Simulation summary

Crystal & Space group & System & Functional & Remark & Result \\
\hline
Y3AlO6 & R3 & at 12 GPa & HSE06@PBE & - & calculated band gap 6.5 eV \\
MoSrKCl6 & P-31c & - & r2SCAN+U+rVV10 & - & quadrupole coupling size (Sr) 27.0 MHz; highest NQR line (Sr) 4.50 MHz; field gradient Vzz (Mo) -0.26 ×10²¹ V/m²; field gradient's asymmetry (Mo) 0.00; quadrupole coupling size (Mo) 0.140 MHz; highest NQR line (Mo) 0.042 MHz \\
AlGaS3 & Cc & +1.5% uniaxial strain along [001] & r2SCAN+D3(BJ)-ATM & without LO-TO splitting & highest zone-center phonon 505 cm⁻¹ \\
m-ZrO2 & - & lanthanum-titanium pair (LaZr–TiZr) & HSE06 & the host may rearrange around La_Zr–Ti_Zr(+1) & binding energy (positive if they attract) (La_Zr(0) + Ti_Zr(+1) → La_Zr–Ti_Zr(+1)) 0.57 eV \\
PdBaNaH3 & P6_3/mmc & sodium-site vacancy (VNa) & r2SCAN with HSE06 band edges & - & zero phonon line (electron capture at charge 0) 1.66 eV; relaxation energy (electron capture at charge 0) 0.52 eV; mean phonon energy (electron capture at charge 0) 65 meV; classical barrier to nonradiative capture (electron capture at charge 0) 0.63 eV; emission peak if radiative (electron capture at charge 0) 1.14 eV; emission width at 300 K (electron capture at charge 0) 0.47 eV \\
Cs2MgBeAs2 & Ibam & - & optB86b-vdW & - & density 4.53 g/cm³; energy above competing phases 85 meV/atom \\
YAsO3 & R3m & - & HSE06 & - & electronic permittivity 3.08; refractive index 1.76; birefringence 0.074; reflectance below the gap 0.075; electronic polarisability 8.51 Å³ per formula unit \\
AgAsO3 & R-3 & temperature: 300 & HSE06 & - & lattice thermal conductivity in its best direction at 300 K by the Boltzmann equation in HSE06 4.90 W/(m K); mean lattice thermal conductivity with one isotope of each element at 300 K by the Boltzmann equation in HSE06 3.60 W/(m K); share of the heat-carrying phonons' scattering that is by four-phonon collisions at 300 K by the Boltzmann equation in HSE06 9.3 %; free path beyond which half of the heat is carried at 300 K by the Boltzmann equation in HSE06 4.6 nm; lattice thermal conductivity along a at 300 K by the Boltzmann equation in HSE06 4.90 W/(m K); lattice thermal conductivity along b at 300 K by the Boltzmann equation in HSE06 4.90 W/(m K) \\
Pt8Y3Ca & P3m1 & - & r2SCAN & - & electrons per atom (filled shells, Y 4d) 2.0; band centre from the Fermi level (filled shells, Y 4d) -3.08 eV; electrons per atom (filled shells, Pt 5d) 9.0; band centre from the Fermi level (filled shells, Pt 5d) -3.52 eV \\
Al2SiTe & I-42d & - & r2SCAN + spin-orbit coupling & The undoped crystal's own electrons and holes change the coefficient by 10 μV/K or more up to 10¹⁸ per cm³ at 900 K, and the second set's often at heavier doping and lower temperature too. Those values hang on the gap, and on giving electrons and holes the same relaxation time. r2SCAN usually makes a gap too narrow. HSE06 gives these bands a gap of 1.45 eV & undoped conductivity over relaxation time (600 K) 8e-05 ×10¹⁸ per Ω m s; undoped conductivity over relaxation time (900 K) 0.0072 ×10¹⁸ per Ω m s \\
ferroelectric NbLiO3 & R3c & lithium vacancy migration, ion charge: 1, path: the easiest & r2SCAN on a learned potential's paths & - & migration barrier 1.29 eV \\
Ta2Nb & Fd-3m & - & r2SCAN+D3(BJ)-ATM & - & density of states within about 0.4 eV of the Fermi level 1.119 states/eV per atom \\
Fe11TiYC & Imm2 & - & r2SCAN & - & site moments (Y) -0.17 μB; site moments (Ti) -1.04 μB; site moments (C) -0.15 μB \\
Al2AsSe4 & P4/nnc & - & r2SCAN+rVV10 & - & electron density of states mass 1.5 m_e; effective density of conduction states at 300 K 4.5e+19 per cm³; distance to the next conduction band 0.03 eV; hole mass 1.6 m_e; hole density of states mass 3.6 m_e; effective density of valence states at 300 K 1.7e+20 per cm³ \\
Sr6CaHf(BO3)6 & R-3 & - & r2SCAN & - & rms displacement at 298 K (Sr, c) 0.089 Å; rms displacement at 298 K (Sr, perpendicular to c) 0.092 Å; rms displacement at 298 K (Ca, c) 0.080 Å; rms displacement at 298 K (Ca, perpendicular to c) 0.084 Å; rms displacement at 298 K (Hf, c) 0.062 Å; rms displacement at 298 K (Hf, perpendicular to c) 0.069 Å \\
Ag4Bi2O5 & Pnna & - & HSE06, with r2SCAN's spin-orbit correction & - & calculated band gap in the photodiode 2.75 eV \\
Ag2GeSe2S & Cmc2_1 & - & r2SCAN and r2SCAN+rVV10 & signs depend on the cell's orientation & electrons' part of the Pockels coefficient (r33) -4.60 pm/V; electrons' part of the Pockels coefficient (r51) 3.32 pm/V; electrons' part of the Pockels coefficient (r23) 3.83 pm/V; electrons' part of the Pockels coefficient (r13) 3.69 pm/V; electrons' part of the Pockels coefficient (r42) 3.45 pm/V \\
TiSc2O5 & Cmc2_1 & - & r2SCAN & - & bulk over shear modulus 2.42; longitudinal sound speed 8.60 km/s; transverse sound speed 4.44 km/s; mean sound speed 4.97 km/s; Debye temperature 638 K; minimum lattice thermal conductivity 1.8 W/(m K) \\
AgAlTe2 (110) (I-42d) on a SiC (110) (F-43m) substrate & - & - & r2SCAN+rVV10 & - & work of separation 1.27 J/m²; shortest distance across 1.99 Å; interface dipole -0.37 eV \\
NbTaC2 & R-3m & - & Eliashberg theory (on r2SCAN's linear response, with PBEsol's spin-orbit correction) & - & Sommerfeld coefficient γ in r2SCAN, with any correction for spin-orbit coupling 5.80 mJ/(mol K²); superconducting temperature by anisotropic Eliashberg theory in r2SCAN, with any correction for spin-orbit coupling 13.2 K; electron-phonon coupling λ 0.93; superconducting temperature by isotropic Eliashberg theory 12.8 K; spread of the superconducting gap over the Fermi surface in r2SCAN, with any correction for spin-orbit coupling 27 %; London penetration depth without defects in r2SCAN, with any correction for spin-orbit coupling 38 nm \\
PaIn2NaTe4 & P2/m & - & r2SCAN+rVV10 & - & field gradient Vzz (Na) -0.22 ×10²¹ V/m²; field gradient's asymmetry (Na) 0.68; quadrupole coupling size (Na) 0.541 MHz; highest NQR line (Na) 0.291 MHz \\
ZnxCu1−xWO4 (x = 0.875) & P2/c & random-alloy phase & r2SCAN & - & volume 11 Å³ per atom \\
MoWCr2Ba4O12 & R-3m & - & HSE06 & - & sizes of the largest moments within atomic spheres (Cr) 2.37 μB; sizes of the largest moments within atomic spheres (Mo) 1.05 μB \\
GaCaLiN2 & P2_1/c & mobile holes (h⁺) & r2SCAN + spin-orbit coupling & - & Seebeck coefficient at 600 K (doping 1e+18 per cm³) 710 μV/K; Seebeck coefficient at 600 K (doping 1e+19 per cm³) 512 μV/K; Seebeck coefficient at 600 K (doping 1e+20 per cm³) 317 μV/K; Seebeck coefficient at 600 K (doping 1e+21 per cm³) 140 μV/K \\
H4N2SO2 & Fdd2 & - & HSE06 & - & calculated band gap 7.3 eV \\
Ga2Pt2PdLa & P-3m1 & - & r2SCAN & - & states at the Fermi level per eV per atom of its element (La 5d) 0.46; states at the Fermi level per eV per atom of its element (La 4f) 0.068; states at the Fermi level per eV per atom of its element (Pd 4d) 0.18; states at the Fermi level per eV per atom of its element (Pt 5d) 0.16; states at the Fermi level per eV per atom of its element (Ga 4s) 0.047; states at the Fermi level per eV per atom of its element (Ga 4p) 0.40 \\
C9H18ClN & P2_1 & - & r2SCAN+rVV10 & - & elastic constant (C44) 6.1 GPa; elastic constant (C55) 2.5 GPa; elastic constant (C66) 6.2 GPa; elastic constant (C15) 0.3 GPa; elastic constant (C25) 2.6 GPa; elastic constant (C35) -1.4 GPa \\
InAgAu & P4/nmm & - & HSE06 & - & calculated band gap 0.0 eV \\
Nb2CuLaO7Br & P4/mmm & - & r2SCAN & - & density of states within about 0.4 eV of the Fermi level 0.184 states/eV per atom \\
K3IBrCl & P2_1/m & - & r2SCAN+rVV10 & - & electrons per atom (filled shells, K 3p) 6.0; band centre from the valence band top (filled shells, K 3p) -11.99 eV; electrons per atom (filled shells, I 5p) 5.7; band centre from the valence band top (filled shells, I 5p) -0.54 eV; electrons per atom (filled shells, Br 4p) 5.8; band centre from the valence band top (filled shells, Br 4p) -1.05 eV \\
Y2Se3 & C2/m & - & r2SCAN + spin-orbit coupling & - & undoped Seebeck coefficient with scattering by density of states (900 K) -294 μV/K \\
amorphous Co71P18Mo6B5 & - & - & r2SCAN & a learned potential made the glass & density 8.16 g/cm³ \\